DFT results

Crystal, Symmetry, Case, Functional, Remark, Result
Cr2FeGa, F-43m, -, PBEsol+SOC, doubtful, "density of states within about 0.2 eV of the Fermi level 0.868 states/eV per atom; largest spin moment on one atom 1.252 μB; largest orbital moment on one atom, in size 0.030 μB"
Cs4UO2(PO4)2, P42/nmc, -, DFT (r2SCAN), -, mean Bader charge (Cs) 0.89 e; mean Bader charge (U) 3.09 e; mean Bader charge (P) 3.84 e; mean Bader charge (O) -1.43 e
C14H18O8, P2_1, -, r2SCAN+rVV10, -, hole mass (along b) 23 m_e
Ba4Mn3TiO12, R-3m, -, r2SCAN+U shifted to the HSE06 gap, -, refractive index at long wavelengths 2.28; electronic permittivity 5.20; refractive index at 589 nm 2.39; birefringence at long wavelengths 0.099; birefringence at 589 nm 0.119; Abbe number 16
CaFeP2O7, P-1, -, hybrid DFT (HSE06), -, sizes of the largest moments within atomic spheres (Fe) 3.51 μB
Ba0.5Sr0.5Hf0.25Sn0.75O3/KTaO3 heterojunction on a (001) KTaO3 substrate, -, -, a dielectric-dependent hybrid + SOC, -, hole barrier from the first layer into the second -0.245 eV; calculated first layer's gap 5.220 eV; calculated second layer's gap 3.775 eV
D0a Cu3Al(100)/4H-CdBr2(0001) [4H polytype] interface, -, -, r2SCAN+rVV10, this method failed a lab check: work of separation, work of separation 0.26 J/m²
CdMnV2O7, C2, -, hybrid DFT (HSE06), -, sizes of the largest moments within atomic spheres (Mn) 4.21 μB
EuIrGe3, I4mm, -, revPBE+D3, -, energy of formation -0.66 eV per atom
La8Ir4Au, R-3m, -, DFT (r2SCAN), -, elastic constant (C11) 77.8 GPa; elastic constant (C12) 34.1 GPa; elastic constant (C13) 23.1 GPa; elastic constant (C33) 31.2 GPa; elastic constant (C44) 12.7 GPa; elastic constant (C14) -1.7 GPa
RbK3Ag2Bi2, Pm, -, r2SCAN+rVV10, -, energy above hull 1 meV/atom; cohesive energy 2.27 eV/atom; density 4.87 g/cm³; formation energy with spin-orbit coupling -0.381 eV/atom
SrB2C2, I4/mcm, -, DFT (r2SCAN), without LO-TO splitting, top optical phonon 1249 cm⁻¹
MoNiPt6, C2/m, -, DFT (r2SCAN), -, elastic constant (C44) 139 GPa; elastic constant (C55) 70.7 GPa; elastic constant (C66) 129 GPa; elastic constant (C15) -7.9 GPa; elastic constant (C25) -8.1 GPa; elastic constant (C35) 17.1 GPa
HfTi2Ta, P4/mmm, -, DFT (r2SCAN), -, quadrupole coupling size (Ti) 4.18 MHz; highest NQR line (Ti) 0.895 MHz; field gradient Vzz (Ta) 12.1 ×10²¹ V/m²; field gradient's asymmetry (Ta) 0.00; quadrupole coupling size (Ta) 924 MHz; highest NQR line (Ta) 198 MHz
Y2Ti2SiGe, Imma, -, r2SCAN+SOC, -, volume 20.8 Å³ per atom
MgCoGa, Imma, -, DFT (r2SCAN), -, bulk modulus 104 GPa
amorphous lanthanum titanium oxide (Ti/(La+Ti) = 0.12), -, -, r2SCAN with HSE06's shift, a learned potential made the glass, calculated Tauc gap 4.66 eV; refractive index at 633 nm 2.103
NaAg2F4, I4_1/amd, -, DFT (r2SCAN), -, nearest neighbours (Ag–F) 2.23 Å; nearest neighbours (Na–F) 2.23 Å
Cu2HgGeSSe3, Cm, "(010) slab, 4.0 Å film", DFT (LDA), -, surface ionization energy 5.74 eV
ordered W0.5Mo0.5Se2, Cmm2, Nb(Mo) center, r2SCAN+rVV10 with HSE06 band edges, -, transition level above valence band (0/-1) 0.10 eV; transition level below conduction band (0/-1) 1.40 eV
CaYPd2Ga2, P-3m1, -, DFT (r2SCAN), -, reflectance (450 nm) 46 %; reflectance (550 nm) 60 %; reflectance (633 nm) 65 %; reflectance (650 nm) 66 %
Ta2Nb5W5, C2/m, -, DFT (r2SCAN), -, interband ε2 (3 eV) 20; interband ε2 (5 eV) 23
"P6/mmm CoSn(10-10) on R-3m Ba3V2O8(0001), fit 2", -, -, r2SCAN+rVV10 with HSE06 band edges, this method failed a lab check: a barrier's change between two metals on one substrate, electron barrier 1.70 eV; hole barrier 3.64 eV
Gd3YO4F4, Cm, -, DFT (PBEsol), -, energy of formation -3.88 eV per atom
ordered Mg0.75Cd0.25Te, P-4m2, "V(Te) center, site 2g at 0 0.5 0.63", r2SCAN+rVV10 with HSE06 band edges, -, zero phonon line (hole capture at charge +1) 1.52 eV; mean phonon energy (hole capture at charge +1) 12 meV; classical barrier to nonradiative capture (hole capture at charge +1) 0.13 eV
Zr2Ta3NbN2, P4mm, -1.6% biaxial strain in the (001) plane, PBEsol+SOC, -, density of states within about 0.2 eV of the Fermi level 0.652 states/eV per atom
Ba2Sr2Sb3, C2/m, -, r2SCAN+rVV10, -, electron mass (at 15° from c) 0.42 m_e; electron mass (along b) 0.85 m_e; electron mass (at 15° from the normal to the bc plane) 2.6 m_e
HfRhCuAl, F-43m, -, DFT (PBEsol), -, lowest optical phonon at the zone centre (negative if imaginary) 109.8 cm⁻¹; electron-phonon coupling constant λ 0.731; electrons' mean free path at 300 K 2.553 nm
NaGaTe2, P-4m2, -, hybrid DFT (HSE06), -, onset of strong absorption (10 per μm) 3.018 eV; reflectance at 589 nm 20.64 %; refractive index at 589 nm 2.650; extinction coefficient at 589 nm 0.182; refractive index at 193 nm 2.090; extinction coefficient at 193 nm 1.910
epitaxial Y2O3 on Si(111), -, -, r2SCAN with HSE06 band edges, this method failed its lab check, hole barrier 3.07 eV; photoemission threshold 2.43 eV
KYSiS4, P2_1, -, DFT (r2SCAN), -, elastic constant (C46) -0.3 GPa
CeAgO, P4/nmm, -, DFT (r2SCAN), -, density of states within about 0.2 eV of the Fermi level 0.741 states/eV per atom; spin polarisation near the Fermi level 83.67 %; largest spin moment on one atom 0.799 μB